Crystal; Space group; Method; Result
YOHSe; P21/m; r2SCAN with spin–orbit coupling; "valence-band spin splitting Δv 0.00 meV; valence-band linear Rashba/Dresselhaus spin-splitting coefficient 0.00 eV Å; conduction-band spin splitting 0.00 meV; k-linear conduction-band spin-splitting coefficient 0.00 eV Å"
Mg2TlNaF6; P4/mmm; r2SCAN with spin–orbit coupling; "valence-band spin splitting Δv 0.00 meV; valence-band linear Rashba/Dresselhaus spin-splitting coefficient 0.00 eV Å; conduction-band spin splitting 0.00 meV; k-linear conduction-band spin-splitting coefficient 0.00 eV Å"
ordered Rb0.5K0.5H; R-3m; r2SCAN with spin–orbit coupling; "valence-band spin splitting Δv 0.00 meV; valence-band linear Rashba/Dresselhaus spin-splitting coefficient 0.00 eV Å; conduction-band spin splitting 0.00 meV; k-linear conduction-band spin-splitting coefficient 0.00 eV Å"
AgRbSe4; P212121; r2SCAN with spin–orbit coupling; "valence-band spin splitting Δv 20 meV; valence-band linear Rashba/Dresselhaus spin-splitting coefficient 0.24 eV Å; conduction-band spin splitting 1 meV"
TaLaSr2N4; Pmn21; r2SCAN with spin–orbit coupling; "valence-band spin splitting Δv 6 meV; valence-band linear Rashba/Dresselhaus spin-splitting coefficient 0.17 eV Å; conduction-band spin splitting 0.00 meV; k-linear conduction-band spin-splitting coefficient 0.07 eV Å"
K5NaO2Cl2; Amm2; r2SCAN with spin–orbit coupling; "valence-band spin splitting Δv 0.00 meV; conduction-band spin splitting 0.00 meV"
RbHTeOF4; C2/c; r2SCAN with spin–orbit coupling; "valence-band spin splitting Δv 0.00 meV; valence-band linear Rashba/Dresselhaus spin-splitting coefficient 0.00 eV Å; conduction-band spin splitting 0.00 meV; k-linear conduction-band spin-splitting coefficient 0.00 eV Å"
AgRbSe; P-6m2; r2SCAN with spin–orbit coupling; "valence-band spin splitting Δv 0.00 meV; conduction-band spin splitting 0.00 meV"